Calculations on ZnMoTeO6 in P21212 with r2SCAN+rVV10 yield an elastic constant C44 of 19.9 GPa, an elastic constant C55 of 21.8 GPa and an elastic constant C66 of 51.1 GPa.